Calculated properties

| Formula | Space group | Case | Method | Remark | Result |
|---|---|---|---|---|---|
| tetragonal Nb2CoIrNi8 | No. 115 | under uniaxial strain of +1.6% in the [100] direction | PET-OMat-S (machine-learned potential) | - | total energy per atom referenced to zero strain 2.698 meV per atom; σ_uniaxial (tensile > 0) 4.355 GPa |
| Chevrel phase CaMo6S8 | - | - | r2SCAN meta-GGA | - | optical absorption per unit volume of a small spherical particle in water between 400 and 700 nm 7.9 μm²/μm³; optical absorption per unit volume of a small spherical particle in water between 700 and 1350 nm 1.7 μm²/μm³ |
| γ2-Mn5Al8 | No. 160 | 600 K | r2SCAN meta-GGA | - | wavenumber below which vibrational modes carry 50% of the heat current 62 cm^-1; wavenumber below which vibrational modes carry 90% of the heat current 162 cm^-1 |
| Ca2Ag | P-62m | - | r2SCAN-L | doubtful | density of states within about 0.2 eV of the Fermi energy 0.672 states/eV per atom |
| monoclinic Pb5CdS6 | No. 12 | In on the Pb site (site 3 of 3), substituted fraction x = 1/15 | r2SCAN meta-GGA | - | lattice parameter along the a axis 7.215 Å; cell parameter along the b axis 12.41 Å; length of lattice vector c 7.219 Å; mean dopant-site bond length (CN = 6) 2.856 Å; ΔV_atom/V_atom -1.064 % |
| orthorhombic Hg2GeSe | No. 31 | - | r2SCAN+rVV10 | - | N(EF) including spin-orbit coupling 0.16 per eV per atom |
| cubic NiIrCuGa | No. 216 | - | r2SCAN meta-GGA | - | shear modulus 60.9 GPa; elastic modulus 167 GPa; ν 0.37; ρ 12.8 g/cm3; bulk modulus −V(∂P/∂V) 219 GPa; universal elastic anisotropy index 3.9 |
| tetragonal Rb2MgSnSe4 | No. 82 | - | PET-OMAD-S (machine-learned potential) | without LO-TO splitting | ω_max(Γ) 299 cm^-1 |
| (2 3 0) wurtzite-stannite Cu2HgSiSe4 surface | - | top layer a half-occupied layer of Cu4Hg2Si2Se6, then Se, from the bulk band edges | r2SCAN meta-GGA | - | surface electron affinity χ 4.7 eV |
| monoclinic hafnium oxide (10-1)/hexagonal boron nitride (0001) interface | - | - | r2SCAN+rVV10 | - | ideal work of separation (W_sep) 0.45 J m⁻²; shortest nearest-neighbor distance across the interface 1.54 Å; dipole-induced potential shift at the interface -0.09 eV |
| tetragonal PuSbTe | No. 129 | - | LDA (VWN) | - | density of states within about 0.2 eV of the Fermi energy 2.305 states/eV per atom; near-EF spin polarization 89.13 %; largest on-site spin moment 4.865 μB |
| monoclinic NaWBr6 | No. 15 | - | HSE06 hybrid DFT | - | maximum absolute site-projected moment within W spheres 0.67 μB |
| orthorhombic Sn3ZnO4 | No. 38 | 2D sheet, 1 ML | rVV10 | - | energy of cleavage 0.4 J m⁻² |
| tetragonal LaNiIrSn2 | No. 129 | - | r2SCAN meta-GGA | - | bulk modulus B 118 GPa |
| orthorhombic Hf6MnFe5 | No. 71 | - | r2SCAN meta-GGA | - | colour parameter L* 77; a* 4; CIE b* 0.00; metric chroma C*ab 4 |
| MgPd5Pt2 | Pbam | - | r2SCAN meta-GGA | - | reflectance at 450 nm 65 %; reflectance at 550 nm 68 %; reflectance at 633 nm 71 %; reflectance at 650 nm 71 % |